Calculated properties

DFT (r2SCAN) predicts that IrP3O9 (Cc) has a first peak position above the first inflection point of 0.5 eV.